{"compound": "CsIO3", "space_group": "R3m", "method": "r²SCAN", "remark": "without LO-TO splitting", "highest zone-center phonon [cm⁻¹]": 768}